Task: estimate the DFT-r2SCAN result for a substitutional Zn impurity at the Al site in johachidolite (AlCaB3O7) (site fraction 1/4).
Answer: substitutional energy 6.1 eV

Q: What does DFT-r2SCAN give for tetragonal CoTa4Si (P4/mcc)?
A: The reflectance at 450 nm is 54 %, the reflectance at 550 nm is 53 %, the reflectance at 633 nm is 54 % and the reflectance at 650 nm is 54 %.

Task: estimate the PET-MAD-S 1.6 (machine-learned potential) result for the hexagonal In3Pd2Sc3 (10-10) surface (P-62m) (film thickness 19.2 Å).
Answer: specific surface energy 1.6 J m-2

Q: What does optB88-vdW give for orthorhombic CoIrSi2 (Pmn2_1) (at the lattice parameters of IrPdSi2)?
A: The D(E) averaged from about 0.2 eV below to about 0.2 eV above E_F is 0.764 states/eV per atom.

Task: estimate the DFT-PBEsol result for monoclinic SnAu4Cu (C2/m).
Answer: average volume per atom 17 Å3/atom

Q: What does DFT-HSE06 give for RhTeS2 (C2/m)?
A: The min. optical phonon freq. at Γ (imag. as negative) is 16.91 cm^-1.

Q: What does r²SCAN+U give for triclinic Sn9Ni8K14O32 (P1)?
A: The modulus of rigidity is 53 GPa and the tensile modulus is 135 GPa.

Task: estimate the DFT-r2SCAN result for hexagonal In3Au2RhMg3 (P-62m).
Answer: wavelength of the dip in reflectivity 500 nm and R at the reflectance dip 53 %

Q: What does r²SCAN+rVV10 give for the MoS2 (0001) [P6_3/mmc]/BeO (0001)A [P6_3mc] interface?
A: The interface separation energy is 0.40 J m-2, the smallest cross-interface atomic separation is 3.03 Å and the interfacial dipole shift is -0.04 eV.

Q: What does DFT-r2SCAN give for tetragonal LuSb2O4I (P4/mmm)?
A: The computed smallest direct gap including spin–orbit coupling (SOC) is 1.29 eV.

Q: What does r²SCAN with spin–orbit coupling give for p-type conduction in rhombohedral Ga4CdAs4S (R3m) (remark: The undoped crystal's own electrons and holes change the coefficient by 10 μV/K or more up to 10¹⁸ per cm³ at 900 K, and the second set's often at heavier doping and lower temperature too. Those values hang on the gap, and on giving electrons and holes the same relaxation time. r2SCAN usually makes a gap too narrow. HSE06 gives these bands a gap of 1.17 eV)?
A: The absolute Seebeck coefficient S(T = 900 K) at doping level N = 1e+18 cm⁻³ is 493 uV/K, the absolute Seebeck coefficient S(T = 900 K) at doping level N = 1e+19 cm⁻³ is 373 uV/K, the absolute Seebeck coefficient S(T = 900 K) at doping level N = 1e+20 cm⁻³ is 203 uV/K and the absolute Seebeck coefficient S(T = 900 K) at doping level N = 1e+21 cm⁻³ is 90 uV/K.

Task: estimate the DFT-r2SCAN result for trigonal HgAcO6I (P312).
Answer: computed smallest direct gap 2.139 eV

Task: estimate the r²SCAN+U result for NaMnMoF6 (P-31c).
Answer: electric field gradient V_zz at F 6.41 ×10²¹ V/m² and EFG asymmetry parameter η at the F site 0.99

Q: What does MACE-MPA-0 (machine-learned potential) give for cubic CoRhFeSi (F-43m) (under uniaxial strain of +1% in the [001] direction)?
A: The min. optical phonon freq. at Γ (imag. as negative) is 177.9 cm^-1.

Task: estimate the r²SCAN+rVV10 result for Ba2C3 (C2/m).
Answer: average volume per atom 20 Å3/atom

Q: What does r²SCAN+U give for trigonal MnRb2TeO6 (P-31c)?
A: The E_f is -1.7 eV per atom.

Q: What does DFT-r2SCAN give for triclinic Cr2K2O7?
A: The hull distance is 0.0 meV/atom, the energy of cohesion is 4.63 eV per atom and the density ρ is 2.71 g/cm3.
As measured, Cr2K2O7 (P-1) has a cohesive energy of 4777.4 kJ/mol (298 K) and a density of 2.69 g/cm³ (277 K).

Task: estimate the r²SCAN with spin–orbit coupling result for conduction-band electrons in monoclinic Ta2Zn2O7 (C2/m).
Answer: maximum power factor per unit relaxation time (PF/τ) at 300 K 5.4 ×10¹⁰ W/(m K² s), maximum power factor per unit relaxation time (PF/τ) at 600 K 13 ×10¹⁰ W/(m K² s) and maximum power factor per unit relaxation time (PF/τ) at 900 K 19 ×10¹⁰ W/(m K² s)

Task: estimate the DFT-HSE06 result for orthorhombic Ga3Fe2N5 (Cmc2_1).
Answer: computed min. direct gap 2.83 eV and computed band-gap energy (incl. SOC) 2.73 eV

Q: What does DFT-r2SCAN give for orthorhombic CrY3S6 (Pnnm) (T/K = 600)?
A: The median speed of heat-carrying phonons along the highest-κ direction is 2.2 km s⁻¹ and the median lifetime of the phonons responsible for heat conduction along the easiest heat-flow direction is 2.2 ps.

Q: What does r²SCAN with HSE06 band edges give for a substitutional Ce impurity at the Lu site in fergusonite NbLuO4 (C2/c) (remark: further charges may be stable)?
A: The zero-phonon line energy E_ZPL for capture of a hole by the defect with charge 0 is 3.20 eV, the structural relaxation energy after a defect of charge 0 captures a hole is 0.70 eV, the mean phonon energy E_ph for capture of a hole by the 0 charge state is 77 meV, the Huang–Rhys factor S (lower bound, hole capture, q = 0) is 9.0, the classical barrier ΔE_b for non-radiative hole capture in the 0 charge state is 2.26 eV and the PL peak position for radiative hole capture by the 0 charge state is 2.51 eV.

Task: estimate the HSEsol+SOC result for monoclinic CuBa2 (C2/m).
Answer: D(E) averaged from about 0.4 eV below to about 0.4 eV above E_F 0.834 states/eV per atom

Task: estimate the DFT-r2SCAN result for monoclinic Au4Pd3Mn2 (C2/m).
Answer: B_0 152 GPa

Task: estimate the HSE12s result for cubic SnAuPdZr (F-43m).
Answer: D(E) averaged from about 0.2 eV below to about 0.2 eV above E_F 0.302 states/eV per atom, mean magnitude of the group velocity on the Fermi surface 7.912 10⁵ m/s, Hill-averaged shear modulus G_H 21.38 GPa, isotropic Young's modulus in the Voigt–Reuss–Hill (VRH) scheme 61.12 GPa, second-order elastic constant C11 147.9 GPa and second-order elastic constant C12 142.7 GPa